Calculations on GaAuCuMg<sub>3</sub>Y<sub>3</sub> [P-6, No. 174] with r2SCAN meta-GGA (remark: metallic, and in good metals electrons carry most of the heat) yield a Pugh ratio (K/G) of 2.06, a longitudinal sound velocity of 4.49 km/s, a transverse sound velocity of 2.44 km/s, an average elastic wave velocity v<sub>m</sub> of 2.72 km/s, a θ<sub>Debye</sub> of 288 K and a κ<sub>min</sub> of 0.66 W/mK.